With r2SCAN, we obtain for trigonal AgPtPuO6 in P-31c, trigonal a n(Ag 4d) per atom summed over filled states of 9.7, an Ag 4d-band center vs. VBM (occupied states) of -2.19 eV, a n(Pt 5d) per atom summed over filled states of 7.5, a Pt 5d-band center vs. VBM (occupied states) of -4.88 eV, a n(Pu 6d) per atom summed over filled states of 1.5 and a Pu 6d-band center vs. VBM (occupied states) of -5.32 eV. With PBEsol, we obtain for monoclinic Li2CrBr4 in C2/m, monoclinic (ε_biax = -0.8% in the (010) plane) a highest spin moment of any atom of 3.388 μ_B, a strain energy of 0.480 meV per atom and a mean biaxial stress (tension positive) of -0.338 GPa. With r2SCAN, we obtain for double perovskite Ba2MgWO6 in Fm-3m, cubic a calculated smallest valence-to-conduction band separation at the same k-point of 3.38 eV. With HSE06 with r2SCAN's spin-orbit shift, we obtain for GaSe on In2Se3-oct a calculated energy gap of In2Se3-oct of 1.50 eV and a calculated energy gap of GaSe of 2.98 eV.